Simulation summary

compound	symmetry	functional	remark	largest atomic moment [μB]	magnetisation [T]	size of the spin polarisation at Fermi level [%]
Cu8Ga7WO16	P1	r2SCAN	the magnetic order is undecided	0.70	0.07	64